compound	symmetry	theory	computed lowest direct bandgap [eV]
ordered Mg0.25Cd0.75S	I-42m	GGA-PBEsol	1.553